compound & space group & theory & result \\
\hline
La$_{2}$GeI$_{2}$ & #166 & r2SCAN+D4 & lattice thermal conductivity along the most conductive direction at room temperature (dispersion-corrected r2SCAN) 4.6 W/(m K); 4-phonon to total scattering rate ratio for heat-carrying modes (phonon BTE, r2SCAN, 300 K) 10 % \\
HfZrTi$_{2}$N$_{4}$ & #65 & PET-OMat-S (machine-learned potential) & K$_{0}$ 261 GPa \\
RbSiHS & #11 & r2SCAN & ρ$_{calc}$ 2.58 g cm⁻³; energy relative to the most stable decomposition products 29 meV/atom; cohesive energy 3.42 eV atom⁻¹ \\
Pd$_{3}$Br$_{2}$Cl$_{4}$ & #2 & r2SCAN+rVV10 & calculated bandgap 0.56 eV \\